We ran r2SCAN+rVV10 on monoclinic Mg2Zn2SnPbO8 in C2/m, #12 and found that its cell volume is 327.8 Å³, its number of atoms in the cell is 28 and its volume per atom is 11.71 Å³.
When cubic Cs2NiCl6 in Fm-3m, #225 is calculated with r2SCAN+rVV10, the cell volume is 1013 Å³, the number of formula units Z is 4 and the volume per atom is 28.14 Å³.
When AuAgZn2 in Fm-3m is calculated with LDA, the cell volume (16 atoms) is 236.0 Å³.
We ran PET-OMat-S (machine-learned potential) on tetragonal CsPb2Cl5 in I4/mcm, #140 and found that its cell volume (Z = 4) is 1051 Å³ and its volume per atom is 32.83 Å³.
When tetragonal KLiTe in P4/nmm, #129 is calculated with PBE, the cell volume is 182.6 Å³ and the number of atoms in the cell is 6.
When W2Co3Cu in R-3m is calculated with HSEsol (remark: doubtful: the cells may be in different spin or electronic states, so their differences needn't come from the stated change), the cell volume (hexagonal axes) is 222.1 Å³ and the number of formula units Z is 3.
We ran MACE-MPA-0 (machine-learned potential) on cubic platinum digermanide (PtGe2) in Fm-3m, #225 and found that its cell volume (12 atoms) is 223.6 Å³ and its volume per atom is 18.63 Å³.
We ran r2SCAN+D4 on monoclinic [BO2(OH)](HNO3)15(XeF2)16 in Cm, #8 and found that its cell volume (Z = 2) is 3725 Å³ and its volume per atom is 14.55 Å³.
We ran r2SCAN on orthorhombic SrCdC4 in Fmmm, #69 and found that its cell volume is 781.4 Å³, its number of atoms in the cell is 48 and its volume per atom is 16.28 Å³.
We ran r2SCAN+rVV10 on tetragonal RbAuBr3 in I4/mmm, #139 and found that its cell volume is 648.0 Å³ and its number of formula units Z is 4.
We ran PBEsol on CuHg2GaSe3S in Cm and found that its cell volume is 386.3 Å³ and its number of formula units Z is 2.
When trigonal barium nitride (Ba3N2) in P-3m1, #164 is calculated with HSE06, the cell volume is 154.3 Å³ and the number of formula units Z is 1.
We ran r2SCAN on Cs4CuNiS4 in I222 and found that its cell volume is 626.8 Å³, its number of formula units Z is 2 and its volume per atom is 31.34 Å³.
When orthorhombic SrAgSn in Imm2, #44 is calculated with r2SCAN, the cell volume (12 atoms) is 327.2 Å³ and the volume per atom is 27.26 Å³.
When cubic PbCaHfSnO6 in F-43m, #216 is calculated with PBEsol, the cell volume (40 atoms) is 537.8 Å³ and the volume per atom is 13.44 Å³.
When rhombohedral NpB2C in R-3m, #166 is calculated with r2SCAN, the cell volume (hexagonal axes, Z = 9) is 409.3 Å³.